Calculated properties

Q: What does AMSET without the carriers' screening of phonons (r2SCAN's bands fitted to HSE06's, with spin-orbit coupling) give for monoclinic ordered Sn0.5Ge0.5Te [P21/m, monoclinic]?
A: The relative contribution of polar optical phonons to electron scattering in the pure crystal at 300 K is 78 %, the ratio of the maximum n-type power factor along the best axis to the worst-axis power factor at the same carrier concentration (AMSET, 300 K) is 17.9, the n-type PF_max at 300 K (AMSET, best axis) is 51.4 μW/(cm K²), the electrical conductivity at an electron concentration of 10¹⁹ cm⁻³ and 300 K (AMSET) is 371 S/cm and the electron mobility at n = 10¹⁹ cm⁻³ and 300 K (AMSET) is 231 cm²/(V s).